First-principles data

formula; symmetry; method; result
BaAu3Sn; I4mm, No. 107; r²SCAN; density of electronic states at εF 0.48 per eV per atom
TaRh3Al2; P4/mmm, No. 123; r²SCAN; "plasma frequency ωp 5.37 eV; √⟨v_F²⟩ 7.28 ×10⁵ m/s; ρλ 12.8 ×10⁻¹⁶ Ω m²; lowest Drude plasma frequency 5.12 eV; plasma frequency along the direction where it is highest 5.49 eV; resistivity × MFP along the best axis 11.5 ×10⁻¹⁶ Ω m²"
C12H12N4O4Zn; P-1, No. 2; r2SCAN+rVV10 shifted to the HSE06 gap; "optical absorption edge at 1 μm⁻¹ (direct transitions only) 4.43 eV; theoretical energy difference ΔE (absorption onset minus band gap) 0.13 eV; optical absorption edge at 10 μm⁻¹ (direct transitions only) 5.63 eV; direct optical absorption coefficient α at λ = 589 nm 0.00 per μm; ideal solar cell efficiency for a 0.5 μm thick absorber with direct absorption only 0.0 %"
HfMn4B2; Cmmm, No. 65; r²SCAN; "logarithmic volume derivative of the magnetic moment 1.55; K 155 GPa"